According to r2SCAN, averaged at 300 K, Cr2TlNaO8 (I-4, no. 82) has an avg. m_h* of 3.15 m0.
At the r2SCAN+rVV10, averaged at 300 K level, indium oxide bromide (InOBr) (Pmmn, no. 59) shows an avg. m_h* of 1.18 m0.